Compound	Symmetry	System	Theory	Result
Ag₃Ga₄O₈	R-3m	-	r²SCAN	E_form -1.40 eV/atom
tetragonal Zr₂Si (211) with a bcc Li (110) overlayer, fit 3	-	-	r2SCAN+rVV10	separation work 1.75 J m⁻²; shortest interfacial contact distance 2.52 Å; contact potential across the interface -0.885 eV
MgHgS₂	Cm	at a temperature of 300 K	r²SCAN	frequency ω at which the normalized cumulative κ_L reaches 50% 91 cm^-1; frequency ω at which the normalized cumulative κ_L reaches 90% 148 cm^-1
Zn₃SSe₂	P3m1	-	PET-OMAD-S+D3(BJ) (machine-learned potential)	atomic volume 20.6 A^3/atom
Sr₃Ru₂O₉	P-1	(110) face, O-terminated, with Sr₂O₄, O and 2 O beneath	r²SCAN	magnetic moment within the atomic spheres of the uppermost Ru atoms 0.70 Bohr magnetons
RhPt₃Bi₄	P2/m	-	r²SCAN	hyperbolic bandwidth 0.00 eV; mean imaginary dielectric constant ε₂ due to interband transitions at wavelengths of 800 to 2500 nm 45
HfZrNi6	P63/mmc	-	r²SCAN	density of states at the Fermi level with spin-orbit coupling 0.16 per eV per atom; E_coh (SOC) 5.34 eV/atom
HfCoGe	Pnma	-2.4% biaxial strain parallel to (001)	PBEsol+DMFT	largest persistent d-electron local moment in the paramagnet 0.206 Bohr magnetons; largest instantaneous d-shell magnetic moment 1.421 Bohr magnetons; quasiparticle mass enhancement 1/Z 1.268